DFT results

1. Pb3Sn2GeTe6 (P3m1), no spin: r2SCAN+rVV10 E_f -0.33 eV atom⁻¹
2. LaInS3 (Pnma), La antisite on the In site: r2SCAN with HSE06 band edges zero-phonon line for electron capture in charge state +1 1.53 eV, dFC (electron capture, initial charge state +1) 0.75 eV, mean phonon energy Eph for capture of an electron by the +1 charge state 24 meV, lower-bound Huang-Rhys factor for capture of an electron by the defect with charge +1 32.1, classical energy barrier to non-radiative electron capture by the defect in charge state +1 0.20 eV, luminescence band maximum for radiative capture of an electron by the defect with charge +1 0.78 eV
3. WC-type CrC (P-6m2): r2SCAN ρλ along the worst axis 15.4 ×10⁻¹⁶ Ω m²
4. Rb3CdBr5 (I4/mcm): r2SCAN+rVV10 shortest Cd–Br distance 2.59 Å, shortest Rb–Br distance 3.33 Å